Computed values

Within r2SCAN+rVV10, Fm-3m SrS(100) on Fm-3m CsF(100) is found to have an ideal work of separation of 0.606 J m⁻², a closest atomic contact across the interface of 2.62 Å and an interfacial dipole shift of 2.74 eV.